Simulation summary

r2SCAN+U predicts that CaLaFeSnO6 (P21) has a conventional cell volume (Z = 2) of 249.0 Å³.
r2SCAN gives BaSrSi4 (Pnma) a conventional cell volume of 677.8 Å³ and a number of atoms in the cell of 24.
AM05 predicts that CuAl (Pm-3m) has a conventional cell volume (Z = 1) of 25.91 Å³ and a volume per atom of 12.95 Å³.
PBEsol predicts that α′-Ga$_{2}$S$_{3}$ (Cc, monoclinic) has a conventional cell volume of 426.8 Å³, a number of atoms in the cell of 20 and a volume per atom of 21.34 Å³.
r2SCAN predicts that Ga$_{5}$Ge$_{3}$ (Pm, monoclinic) has a conventional cell volume (Z = 10) of 1668 Å³.
WC predicts that Hf$_{4}$N (Pm$\bar{3}$m, cubic) has a conventional cell volume (Z = 1) of 89.08 Å³ and a volume per atom of 17.82 Å³.
PET-MAD-S 1.6 (machine-learned potential) predicts that SnGe3 (P3m1) has a conventional cell volume (8 atoms) of 208.8 Å³ and a volume per atom of 26.09 Å³.
SCAN gives W5B21 (P63/m) a conventional cell volume of 438.4 Å³, a number of formula units Z of 2 and a volume per atom of 8.430 Å³.
r2SCAN predicts that Sc$_{4}$InSnC$_{2}$ (P$\bar{6}$m2, hexagonal) has a conventional cell volume (Z = 1) of 147.1 Å³.
PET-OMAD-S+D3(BJ) (machine-learned potential) predicts that Sb$_{2}$S$_{2}$Te (C2/m, monoclinic) has a conventional cell volume of 246.4 Å³, a number of atoms in the cell of 10 and a volume per atom of 24.64 Å³.
r2SCAN gives Ba2CuAsF2 (R3m) a conventional cell volume (hexagonal axes) of 404.8 Å³ and a number of atoms in the cell of 18.
PBE predicts that GdAl$_{2}$Ge$_{2}$ (P$\bar{3}$m1, trigonal) has a conventional cell volume (5 atoms) of 107.0 Å³ and a volume per atom of 21.41 Å³.
r2SCAN gives Sr$_{4}$Zn$_{3}$Al (Pmm2, orthorhombic) a conventional cell volume (Z = 1) of 255.0 Å³.
MACE-MPA-0+D3(BJ) (machine-learned potential) predicts that alpha-quartz SiO2 (P3221) has a conventional cell volume (9 atoms) of 113.8 Å³ and a volume per atom of 12.65 Å³.
HSE06 predicts that layered LiCrO$_{2}$ (R$\bar{3}$m, rhombohedral) has a conventional cell volume (hexagonal axes) of 104.2 Å³, a number of formula units Z of 3 and a volume per atom of 8.680 Å³.
r2SCAN gives Y$_{5}$AlSi$_{5}$ (Cmcm, orthorhombic) a conventional cell volume of 929.3 Å³ and a number of formula units Z of 4.
PBEsol predicts that ThSb (Fm$\bar{3}$m, cubic) has a conventional cell volume of 249.4 Å³ and a number of formula units Z of 4.
optPBE-vdW gives Au$_{2}$Se (P$\bar{3}$m1, trigonal) a conventional cell volume of 63.17 Å³ and a number of formula units Z of 1.
r2SCAN predicts that D019 MoRh$_{3}$ (P6$_{3}$/mmc, hexagonal) has a conventional cell volume (8 atoms) of 112.0 Å³.
r2SCAN predicts that LiNiMn$_{2}$O$_{6}$ (C2/m, monoclinic) has a conventional cell volume of 205.2 Å³, a number of formula units Z of 2 and a volume per atom of 10.26 Å³.
r2SCAN predicts that Y2N (R-3m) has a conventional cell volume (hexagonal axes, Z = 3) of 190.4 Å³.
r2SCAN predicts that (CH$_{8}$N$_{5}$)(C$_{4}$N$_{5}$) (P2$_{1}$, monoclinic) has a conventional cell volume (Z = 2) of 483.5 Å³ and a volume per atom of 10.51 Å³.
PET-MAD-S 1.6 (machine-learned potential) predicts that TiNbV$_{2}$N$_{4}$ (P4/mmm, tetragonal) has a conventional cell volume of 75.77 Å³ and a number of atoms in the cell of 8.
PBEsol gives zinc-blende GaSb (F-43m) a conventional cell volume of 228.4 Å³, a number of formula units Z of 4 and a volume per atom of 28.55 Å³.
LDA gives CrCl2 (Pnnm) a conventional cell volume (6 atoms) of 115.4 Å³ and a volume per atom of 19.23 Å³.
PBE predicts that HgSiO3 (R32) has a conventional cell volume (hexagonal axes) of 331.4 Å³ and a number of atoms in the cell of 30.
r2SCAN gives Sr$_{2}$Ta$_{2}$O$_{7}$ (Cmcm, orthorhombic) a conventional cell volume (Z = 4) of 619.8 Å³.
SevenNet-0 (machine-learned potential) predicts that Ti$_{4}$Mo$_{2}$CN (P$\bar{3}$m1, trigonal) (remark: doubtful: it relaxed to a cell whose proportions differ from the given one's by over 8%) has a conventional cell volume (8 atoms) of 107.8 Å³.
PBEsol predicts that AuBi3O6 (P2/m) has a conventional cell volume (10 atoms) of 153.4 Å³.
r2SCAN predicts that SrCa$_{2}$O$_{3}$ (Fddd, orthorhombic) has a conventional cell volume (96 atoms) of 1431 Å³.
SG4 gives V$_{7}$Zn (I4/mmm, tetragonal) a conventional cell volume of 210.1 Å³ and a number of atoms in the cell of 16.
r2SCAN+D3(BJ) predicts that Sc3PdGaSn (I4/mmm) has a conventional cell volume of 467.0 Å³ and a number of atoms in the cell of 24.